Calculated properties

K2HfBr6 (P21/c) | r2SCAN+rVV10 | field gradient Vzz (K) -0.49 ×10²¹ V/m² | field gradient's asymmetry (K) 0.92 | quadrupole coupling size (K) 0.720 MHz | highest NQR line (K) 0.408 MHz | field gradient Vzz (Hf) -2.03 ×10²¹ V/m² | field gradient's asymmetry (Hf) 0.64
orthorhombic Y2RuRhAl (Imm2, #44) | r2SCAN | field gradient Vzz (Y) -6.35 ×10²¹ V/m² | field gradient's asymmetry (Y) 0.38 | field gradient Vzz (Ru) -14.6 ×10²¹ V/m² | field gradient's asymmetry (Ru) 0.39 | quadrupole coupling size (Ru) 162 MHz | highest NQR line (Ru) 47.4 MHz
trigonal CsPbTa6Cl18 (P-31c, #163) | r2SCAN | field gradient Vzz (Cs) 3.80 ×10²¹ V/m² | field gradient's asymmetry (Cs) 0.00 | quadrupole coupling size (Cs) 0.316 MHz | highest NQR line (Cs) 0.068 MHz | field gradient Vzz (Pb) -0.107 ×10²¹ V/m² | field gradient's asymmetry (Pb) 0.00
tetragonal Sc2NbRu5Si2 (P4/mbm, #127) | r2SCAN | field gradient Vzz (Sc) -2.13 ×10²¹ V/m² | field gradient's asymmetry (Sc) 0.60 | quadrupole coupling size (Sc) 11.3 MHz | highest NQR line (Sc) 2.33 MHz | field gradient Vzz (Nb) -1.65 ×10²¹ V/m² | field gradient's asymmetry (Nb) 0.00
monoclinic RbUOCl4 (C2/m, #12) | r2SCAN+rVV10 | field gradient Vzz (Rb) 1.33 ×10²¹ V/m² | field gradient's asymmetry (Rb) 0.90 | quadrupole coupling size (Rb) 4.29 MHz | highest NQR line (Rb) 2.41 MHz | field gradient Vzz (O) 2.72 ×10²¹ V/m² | field gradient's asymmetry (O) 0.18
orthorhombic TiV2Ru (Immm, #71) | r2SCAN | field gradient Vzz (Ti) -1.46 ×10²¹ V/m² | field gradient's asymmetry (Ti) 0.95 | quadrupole coupling size (Ti) 8.70 MHz | highest NQR line (Ti) 1.68 MHz | field gradient Vzz (V) -1.14 ×10²¹ V/m² | field gradient's asymmetry (V) 0.81
rhombohedral Na4Sc3NpS8 (R-3m, #166) | r2SCAN | field gradient Vzz (Sc) 0.78 ×10²¹ V/m² | field gradient's asymmetry (Sc) 0.72 | quadrupole coupling size (Sc) 4.15 MHz | highest NQR line (Sc) 0.839 MHz
monoclinic ScGe3Te6 (P21/m, #11) | r2SCAN+rVV10 | field gradient Vzz (Sc) 0.85 ×10²¹ V/m² | field gradient's asymmetry (Sc) 0.18 | quadrupole coupling size (Sc) 4.53 MHz | highest NQR line (Sc) 0.966 MHz
monoclinic GaPSe4 (P21/c, #14) | r2SCAN+rVV10 | field gradient Vzz (Ga) 2.45 ×10²¹ V/m² | field gradient's asymmetry (Ga) 0.57 | quadrupole coupling size (Ga) 10.1 MHz | highest NQR line (Ga) 5.35 MHz | field gradient Vzz (P) 0.33 ×10²¹ V/m² | field gradient's asymmetry (P) 0.90
monoclinic CsTlCuCl6 (C2, #5) | r2SCAN+U+rVV10 | field gradient Vzz (Cu) -14.7 ×10²¹ V/m² | field gradient's asymmetry (Cu) 0.01 | quadrupole coupling size (Cu) 78.4 MHz | highest NQR line (Cu) 39.2 MHz
BaFe4InO7 (P21) | r2SCAN+U | field gradient Vzz (Ba) -5.50 ×10²¹ V/m² | field gradient's asymmetry (Ba) 0.65 | quadrupole coupling size (Ba) 31.4 MHz | highest NQR line (Ba) 16.8 MHz | field gradient Vzz (In) 2.77 ×10²¹ V/m² | field gradient's asymmetry (In) 0.32
orthorhombic CsSnI4 (Cmcm, #63) | r2SCAN+rVV10 | field gradient Vzz (Cs) 1.38 ×10²¹ V/m² | field gradient's asymmetry (Cs) 0.56 | quadrupole coupling size (Cs) 0.114 MHz | highest NQR line (Cs) 0.024 MHz | field gradient Vzz (Sn) 11.5 ×10²¹ V/m² | field gradient's asymmetry (Sn) 0.07
tetragonal Ti2WP2 (P4/mbm, #127) | r2SCAN | field gradient Vzz (Ti) 1.58 ×10²¹ V/m² | field gradient's asymmetry (Ti) 0.07 | quadrupole coupling size (Ti) 9.44 MHz | highest NQR line (Ti) 2.02 MHz | field gradient Vzz (W) 0.20 ×10²¹ V/m² | field gradient's asymmetry (W) 0.00
CaNi2O3(O2) (Pmmn) | r2SCAN+U | field gradient Vzz (Ca) 5.32 ×10²¹ V/m² | field gradient's asymmetry (Ca) 0.75 | quadrupole coupling size (Ca) 5.24 MHz | highest NQR line (Ca) 1.06 MHz | field gradient Vzz (Ni) 0.97 ×10²¹ V/m² | field gradient's asymmetry (Ni) 0.16
monoclinic TiSbSe4 (C2/m, #12) | r2SCAN+rVV10 | field gradient Vzz (Ti) -0.72 ×10²¹ V/m² | field gradient's asymmetry (Ti) 0.87 | quadrupole coupling size (Ti) 4.33 MHz | highest NQR line (Ti) 0.852 MHz | field gradient Vzz (Sb) 4.02 ×10²¹ V/m² | field gradient's asymmetry (Sb) 0.39
trigonal Tl3Cd2VF9 (P-3m1, #164) | r2SCAN+U | field gradient Vzz (Cd) -0.29 ×10²¹ V/m² | field gradient's asymmetry (Cd) 0.00 | field gradient Vzz (V) 0.136 ×10²¹ V/m² | field gradient's asymmetry (V) 0.00 | quadrupole coupling size (V) 0.171 MHz | highest NQR line (V) 0.037 MHz
monoclinic Cs2Sn2Sb2Te (C2/m, #12) | r2SCAN+rVV10 | field gradient Vzz (Sb) 12.2 ×10²¹ V/m² | field gradient's asymmetry (Sb) 0.57 | quadrupole coupling size (Sb) 161 MHz | highest NQR line (Sb) 45.7 MHz | field gradient Vzz (Te) 67.6 ×10²¹ V/m² | field gradient's asymmetry (Te) 0.14
BaPb3Te4 (Cmmm) | r2SCAN+rVV10 | field gradient Vzz (Ba) -0.98 ×10²¹ V/m² | field gradient's asymmetry (Ba) 0.17 | quadrupole coupling size (Ba) 5.58 MHz | highest NQR line (Ba) 2.80 MHz
hexagonal YAu4Bi (P6/mmm, #191) | r2SCAN | field gradient Vzz (Bi) -77.1 ×10²¹ V/m² | field gradient's asymmetry (Bi) 0.00 | quadrupole coupling size (Bi) 787 MHz | highest NQR line (Bi) 131 MHz
monoclinic CrPaCl6 (C2/m, #12) | r2SCAN+U+rVV10 | field gradient Vzz (Cr) -6.87 ×10²¹ V/m² | field gradient's asymmetry (Cr) 0.03 | quadrupole coupling size (Cr) 24.9 MHz | highest NQR line (Cr) 12.5 MHz
orthorhombic Y2ScRhGa3Si2 (Amm2, #38) | r2SCAN | field gradient Vzz (Y) 2.68 ×10²¹ V/m² | field gradient's asymmetry (Y) 0.41 | field gradient Vzz (Sc) 1.23 ×10²¹ V/m² | field gradient's asymmetry (Sc) 0.29 | quadrupole coupling size (Sc) 6.56 MHz | highest NQR line (Sc) 1.39 MHz
rhombohedral Y3Ag4SnS8 (R-3m, #166) | r2SCAN | field gradient Vzz (Y) 2.64 ×10²¹ V/m² | field gradient's asymmetry (Y) 0.27 | field gradient Vzz (Sn) 0.73 ×10²¹ V/m² | field gradient's asymmetry (Sn) 0.00
trigonal CsRbTiF6 (P312, #149) | r2SCAN | field gradient Vzz (F) 4.71 ×10²¹ V/m² | field gradient's asymmetry (F) 0.15
tetragonal Sr2Ir4GeSb3 (P-4m2, #115) | r2SCAN | field gradient Vzz (Sr) 1.86 ×10²¹ V/m² | field gradient's asymmetry (Sr) 0.19 | quadrupole coupling size (Sr) 13.7 MHz | highest NQR line (Sr) 2.28 MHz | field gradient Vzz (Ge) -6.97 ×10²¹ V/m² | field gradient's asymmetry (Ge) 0.00
monoclinic LiAm(CN2)2 (P21/m, #11) | r2SCAN | field gradient Vzz (Li) 0.15 ×10²¹ V/m² | field gradient's asymmetry (Li) 0.36 | quadrupole coupling size (Li) 0.145 MHz | highest NQR line (Li) 0.074 MHz
trigonal Cd2Os(CN)6 (P-31m, #162) | r2SCAN | field gradient Vzz (Cd) 0.93 ×10²¹ V/m² | field gradient's asymmetry (Cd) 0.00 | field gradient Vzz (N) -5.09 ×10²¹ V/m² | field gradient's asymmetry (N) 0.16
orthorhombic Ca2MgMoN4 (Pmn21, #31) | r2SCAN | field gradient Vzz (Ca) -2.74 ×10²¹ V/m² | field gradient's asymmetry (Ca) 0.23 | quadrupole coupling size (Ca) 2.70 MHz | highest NQR line (Ca) 0.576 MHz | field gradient Vzz (Mg) 0.58 ×10²¹ V/m² | field gradient's asymmetry (Mg) 0.88
monoclinic Ag2HfAs2O6 (C2/m, #12) | r2SCAN | field gradient Vzz (As) -17.6 ×10²¹ V/m² | field gradient's asymmetry (As) 0.16 | quadrupole coupling size (As) 133 MHz | highest NQR line (As) 66.6 MHz
monoclinic C6H6CuN2O4 (C2/c, #15) | r2SCAN+rVV10 | field gradient Vzz (Cu) -13.6 ×10²¹ V/m² | field gradient's asymmetry (Cu) 0.20 | quadrupole coupling size (Cu) 72.3 MHz | highest NQR line (Cu) 36.4 MHz | field gradient Vzz (N) -6.24 ×10²¹ V/m² | field gradient's asymmetry (N) 0.17
orthorhombic Ag2CuO2 (Immm, #71) | r2SCAN+U | field gradient Vzz (Ag) -11.5 ×10²¹ V/m² | field gradient's asymmetry (Ag) 0.48 | field gradient Vzz (Cu) -2.93 ×10²¹ V/m² | field gradient's asymmetry (Cu) 0.31 | quadrupole coupling size (Cu) 15.6 MHz | highest NQR line (Cu) 7.93 MHz
orthorhombic LaCoAg (Pmma, #51) | r2SCAN | field gradient Vzz (La) -3.99 ×10²¹ V/m² | field gradient's asymmetry (La) 0.64 | quadrupole coupling size (La) 19.9 MHz | highest NQR line (La) 4.07 MHz | field gradient Vzz (Co) -1.07 ×10²¹ V/m² | field gradient's asymmetry (Co) 0.08
monoclinic CrCmOS2 (C2/m, #12) | r2SCAN | field gradient Vzz (O) 3.26 ×10²¹ V/m² | field gradient's asymmetry (O) 0.18 | quadrupole coupling size (O) 2.02 MHz | highest NQR line (O) 0.601 MHz